First-principles data

tetragonal ZnSc$_{5}$Se$_{4}$ (I4/m) by DFT-r2SCAN => states at the Fermi level per eV per atom of its element (Zn 3d) 0.012, states at the Fermi level per eV per atom of its element (Sc 3d) 0.51, states at the Fermi level per eV per atom of its element (Se 4p) 0.055